DFT results

* LaI3 in #63, 2D form, 1L: r2SCAN+D3(BJ) energy of cleavage 0.2 J/m²
* Pt3MgO8 in #166, 2D form, 1L: MACE-MPA-0+D3(BJ) (machine-learned potential) energy of cleavage 0.4 J/m²
* Sn2MoHfSe8 in #12, 2D form, 1L: rVV10 (remark: not the ground state) energy of cleavage 0.4 J/m²
* Hf2SnSe6 in P-31m, sheet, 1 layer: HSE06+D3 energy of cleavage 0.2 J/m²